Computed values

Calculations on the thallium hafnium bromide Tl2HfBr6 (R-3) with DFT-HSE06 yield a calculated band gap of 4.06 eV.

Calculations on Cd3ZnSTe3 (R3m) with AM05 yield a calculated band gap of 0.27 eV.